FePTe (space group P21/c) was studied in r2SCAN + spin-orbit coupling (remark: The undoped crystal's own electrons and holes change the coefficient by 10 μV/K or more up to 10¹⁹ per cm³ at 900 K, and the second set's often at heavier doping and lower temperature too. Those values, of which some even have their sign reversed, hang on the gap, and on giving electrons and holes the same relaxation time. r2SCAN usually makes a gap too narrow), where its undoped conductivity σ divided by scattering time τ at 600 K equals 0.00075 ×10¹⁸ per Ω m s and its undoped conductivity σ divided by scattering time τ at 900 K equals 0.038 ×10¹⁸ per Ω m s.
Within r2SCAN + spin-orbit coupling, D022 tantalum trialuminide (remark: The undoped crystal's own electrons and holes change the coefficient by 10 μV/K or more up to 10²¹ per cm³ at 300 K, up to 10²¹ at 600 K and up to 10²¹ at 900 K, and the second set's often at heavier doping and lower temperature too. Those values, of which some even have their sign reversed, hang on the overlap, and on giving electrons and holes the same relaxation time. HSE06 gives these bands no gap) is found to have an undoped conductivity σ divided by scattering time τ at 300 K of 50 ×10¹⁸ per Ω m s, an undoped conductivity σ divided by scattering time τ at 600 K of 59 ×10¹⁸ per Ω m s and an undoped conductivity σ divided by scattering time τ at 900 K of 69 ×10¹⁸ per Ω m s.